Computed values

triclinic C₁₈H₂₀Li₂O₁₂ in P-1 by r²SCAN+rVV10 => elastic tensor component C45 -0.7 GPa, elastic tensor component C46 -3.6 GPa, elastic tensor component C56 0.4 GPa
tetragonal Ga₂Fe₂LaC in P4/mmm by r2SCAN => bulk modulus 117 GPa
α-Sn₃Co, dilute Mn dopant by r2SCAN (remark: it replaces Co; with a chemical potential of 0.0 eV for the replaced atom) => impurity solution energy relative to its pure element -0.02 eV
HgBeTe2 in Pna21 by r²SCAN+rVV10 shifted to the HSE06 gap => RI (long-wavelength limit) 2.96, ion-clamped dielectric constant 8.75, index of refraction at 589 nm 3.49, Δn(λ → ∞) 0.123, Δn(589 nm) 0.238, threshold energy for direct absorption of 1 per micrometer 2.04 eV